MgAu6In (I4/mmm, tetragonal) / DFT-r2SCAN / plasma frequency: 7.62 eV / rms Fermi velocity: 11.2 ×10⁵ m/s / resistivity times mean free path: 9.87 ×10⁻¹⁶ Ω m² / lowest plasma frequency: 6.85 eV / highest plasma frequency: 7.97 eV / resistivity times mean free path along best axis: 9.25 ×10⁻¹⁶ Ω m²
Mg2TiCo5B2 (P4/mbm) / DFT-r2SCAN / plasma frequency: 3.10 eV / rms Fermi velocity: 3.64 ×10⁵ m/s / resistivity times mean free path: 20.1 ×10⁻¹⁶ Ω m² / lowest plasma frequency: 2.49 eV / highest plasma frequency: 4.05 eV / resistivity times mean free path along best axis: 12.6 ×10⁻¹⁶ Ω m²
Pd3GaO6 (Cmmm, orthorhombic) / DFT-r2SCAN / plasma frequency: 1.59 eV / rms Fermi velocity: 1.78 ×10⁵ m/s / resistivity times mean free path: 39.6 ×10⁻¹⁶ Ω m² / lowest plasma frequency: 0.82 eV / highest plasma frequency: 2.39 eV / resistivity times mean free path along best axis: 19.7 ×10⁻¹⁶ Ω m²
Co5Ni3Al18 (Cm, monoclinic) / DFT-r2SCAN / plasma frequency: 3.38 eV / rms Fermi velocity: 5.65 ×10⁵ m/s / resistivity times mean free path: 25.4 ×10⁻¹⁶ Ω m² / lowest plasma frequency: 2.33 eV / highest plasma frequency: 4.29 eV / resistivity times mean free path along best axis: 16.0 ×10⁻¹⁶ Ω m²
RhO2 (P42/mnm, tetragonal) / DFT-r2SCAN / plasma frequency: 3.16 eV / rms Fermi velocity: 3.06 ×10⁵ m/s / resistivity times mean free path: 16.1 ×10⁻¹⁶ Ω m² / lowest plasma frequency: 2.94 eV / highest plasma frequency: 3.27 eV / resistivity times mean free path along best axis: 15.8 ×10⁻¹⁶ Ω m²
Ag2BiGeS4 (Pmn21) / r²SCAN+rVV10 / plasma frequency: 2.31 eV / rms Fermi velocity: 5.36 ×10⁵ m/s / resistivity times mean free path: 52.0 ×10⁻¹⁶ Ω m² / lowest plasma frequency: 0.33 eV / highest plasma frequency: 3.80 eV / resistivity times mean free path along best axis: 19.5 ×10⁻¹⁶ Ω m²
Ra2MgRuO6 (Fm-3m, cubic) / DFT-r2SCAN / plasma frequency: 0.91 eV / rms Fermi velocity: 1.09 ×10⁵ m/s / resistivity times mean free path: 71.9 ×10⁻¹⁶ Ω m²
Sr4AuGa3 (Pmm2, orthorhombic) / DFT-r2SCAN / plasma frequency: 2.82 eV / rms Fermi velocity: 3.45 ×10⁵ m/s / resistivity times mean free path: 22.8 ×10⁻¹⁶ Ω m² / lowest plasma frequency: 1.48 eV / highest plasma frequency: 3.52 eV / resistivity times mean free path along best axis: 15.2 ×10⁻¹⁶ Ω m²
La5S8 (I-4, tetragonal) / r²SCAN+rVV10 / plasma frequency: 0.63 eV / rms Fermi velocity: 0.78 ×10⁵ m/s / resistivity times mean free path: 107 ×10⁻¹⁶ Ω m² / lowest plasma frequency: 0.47 eV / highest plasma frequency: 0.70 eV / resistivity times mean free path along best axis: 90.6 ×10⁻¹⁶ Ω m²
ordered Hf0.5Ti0.5Ga (I41md, tetragonal) / DFT-r2SCAN / plasma frequency: 1.56 eV / rms Fermi velocity: 2.24 ×10⁵ m/s / resistivity times mean free path: 49.2 ×10⁻¹⁶ Ω m² / lowest plasma frequency: 1.54 eV / highest plasma frequency: 1.60 eV / resistivity times mean free path along best axis: 46.6 ×10⁻¹⁶ Ω m²
ScNiRhGa (F-43m, cubic) / DFT-r2SCAN / plasma frequency: 4.92 eV / rms Fermi velocity: 4.53 ×10⁵ m/s / resistivity times mean free path: 10.3 ×10⁻¹⁶ Ω m² / spin polarisation of current: 43 %
MgGa6Al5 (C2/m) / DFT-r2SCAN / plasma frequency: 9.75 eV / rms Fermi velocity: 13.1 ×10⁵ m/s / resistivity times mean free path: 7.21 ×10⁻¹⁶ Ω m² / lowest plasma frequency: 9.41 eV / highest plasma frequency: 10.26 eV / resistivity times mean free path along best axis: 6.53 ×10⁻¹⁶ Ω m²
Ti5ZnGa4 (P4/mmm) / DFT-r2SCAN / plasma frequency: 3.99 eV / rms Fermi velocity: 4.33 ×10⁵ m/s / resistivity times mean free path: 14.2 ×10⁻¹⁶ Ω m² / lowest plasma frequency: 2.58 eV / highest plasma frequency: 4.53 eV / resistivity times mean free path along best axis: 10.9 ×10⁻¹⁶ Ω m²
SrLaPd2Ge4 (Amm2, orthorhombic) / DFT-r2SCAN / plasma frequency: 4.68 eV / rms Fermi velocity: 6.88 ×10⁵ m/s / resistivity times mean free path: 15.8 ×10⁻¹⁶ Ω m² / lowest plasma frequency: 2.87 eV / highest plasma frequency: 5.68 eV / resistivity times mean free path along best axis: 10.7 ×10⁻¹⁶ Ω m²
alpha-U / DFT-r2SCAN / plasma frequency: 5.67 eV / rms Fermi velocity: 3.57 ×10⁵ m/s / resistivity times mean free path: 5.77 ×10⁻¹⁶ Ω m² / lowest plasma frequency: 5.46 eV / highest plasma frequency: 5.98 eV / resistivity times mean free path along best axis: 5.48 ×10⁻¹⁶ Ω m²
Ca2Pd3Bi (R-3m, rhombohedral) / DFT-r2SCAN / plasma frequency: 4.72 eV / rms Fermi velocity: 7.03 ×10⁵ m/s / resistivity times mean free path: 16.6 ×10⁻¹⁶ Ω m² / lowest plasma frequency: 3.86 eV / highest plasma frequency: 6.09 eV / resistivity times mean free path along best axis: 11.0 ×10⁻¹⁶ Ω m²
Sr2MgAl3 (R-3m) / DFT-r2SCAN / plasma frequency: 5.26 eV / rms Fermi velocity: 7.24 ×10⁵ m/s / resistivity times mean free path: 13.3 ×10⁻¹⁶ Ω m² / lowest plasma frequency: 4.37 eV / highest plasma frequency: 5.65 eV / resistivity times mean free path along best axis: 12.0 ×10⁻¹⁶ Ω m²
BaHfCuAs3 (Cmcm, orthorhombic) / DFT-r2SCAN / plasma frequency: 2.03 eV / rms Fermi velocity: 4.56 ×10⁵ m/s / resistivity times mean free path: 62.7 ×10⁻¹⁶ Ω m² / lowest plasma frequency: 0.86 eV / highest plasma frequency: 2.47 eV / resistivity times mean free path along best axis: 39.3 ×10⁻¹⁶ Ω m²
CaP5 (P21/m, monoclinic) / DFT-r2SCAN / plasma frequency: 2.16 eV / rms Fermi velocity: 3.67 ×10⁵ m/s / resistivity times mean free path: 40.1 ×10⁻¹⁶ Ω m² / lowest plasma frequency: 0.93 eV / highest plasma frequency: 2.91 eV / resistivity times mean free path along best axis: 22.2 ×10⁻¹⁶ Ω m²
Ba3InRu2O9 (P-3m1, trigonal) / DFT-r2SCAN / plasma frequency: 1.65 eV / rms Fermi velocity: 2.73 ×10⁵ m/s / resistivity times mean free path: 50.0 ×10⁻¹⁶ Ω m² / lowest plasma frequency: 0.04 eV / highest plasma frequency: 2.02 eV / resistivity times mean free path along best axis: 33.4 ×10⁻¹⁶ Ω m²
Hf2FeAg (P4/mmm) / DFT-r2SCAN / plasma frequency: 4.14 eV / rms Fermi velocity: 4.03 ×10⁵ m/s / resistivity times mean free path: 12.4 ×10⁻¹⁶ Ω m² / lowest plasma frequency: 2.93 eV / highest plasma frequency: 4.62 eV / resistivity times mean free path along best axis: 10.4 ×10⁻¹⁶ Ω m²
Zr5Si4 (P63/mcm) / DFT-r2SCAN / plasma frequency: 3.13 eV / rms Fermi velocity: 4.16 ×10⁵ m/s / resistivity times mean free path: 21.9 ×10⁻¹⁶ Ω m² / lowest plasma frequency: 2.31 eV / highest plasma frequency: 4.34 eV / resistivity times mean free path along best axis: 12.7 ×10⁻¹⁶ Ω m²
La3CoAl3Ge2 (P-62m, hexagonal) / DFT-r2SCAN / plasma frequency: 2.05 eV / rms Fermi velocity: 3.47 ×10⁵ m/s / resistivity times mean free path: 42.8 ×10⁻¹⁶ Ω m² / lowest plasma frequency: 1.91 eV / highest plasma frequency: 2.30 eV / resistivity times mean free path along best axis: 33.4 ×10⁻¹⁶ Ω m²
Ba3Pd2Sb4 (C2/m, monoclinic) / r²SCAN+rVV10 / plasma frequency: 2.40 eV / rms Fermi velocity: 4.10 ×10⁵ m/s / resistivity times mean free path: 36.3 ×10⁻¹⁶ Ω m² / lowest plasma frequency: 1.61 eV / highest plasma frequency: 3.15 eV / resistivity times mean free path along best axis: 22.5 ×10⁻¹⁶ Ω m²